First-principles data

With r2SCAN + spin-orbit coupling, we obtain for Hg₂SnF₆ (P1̄, #2) an energy separation of the spin-split valence bands of 0.00 meV, a valence-band spin-splitting coefficient α of 0.00 eV Å, a conduction-band spin splitting of 0.00 meV and a linear spin-splitting coefficient of the conduction band of 0.00 eV Å. Calculations on BaMo₂O₅(SeO₃)₂ (Cmc2₁, #36) with r2SCAN meta-GGA yield a Ba 5p electron count per atom (filled states) of 5.9, a band center ε_5p − E_VBM of occupied Ba states of -10.04 eV, a Mo 4d electron count per atom (filled states) of 3.4, a band center ε_4d − E_VBM of occupied Mo states of -3.96 eV, a Se 4p electron count per atom (filled states) of 2.1 and a band center ε_4p − E_VBM of occupied Se states of -4.47 eV.